First-principles data

## vanadium(V) oxide in Cc
r2SCAN+U results
net moment: 0.0 μB per atom

## ErCu2Si2 in I4/mmm
r2SCAN results
interband ε2 (0.5 eV): 27
interband ε2 (0.75 eV): 24
interband ε2 (1 eV): 19
interband ε2 (1.25 eV): 16
interband ε2 (1.5 eV): 21
interband ε2 (2 eV): 19